CeCs₄La₃S₈ (R3̄m)
functional: r2SCAN+rVV10
electron density-of-states effective mass: 1.0 m₀
effective density of states at the conduction band edge at room temperature: 2.5e+19 cm^-3
energy distance to the next-lowest conduction band with the same spin orientation: 0.00 eV
spin splitting between the conduction band edges: 0.03 eV
valence-band density-of-states effective mass: 15 m₀
valence-band effective DOS at room temperature: 1.5e+21 cm^-3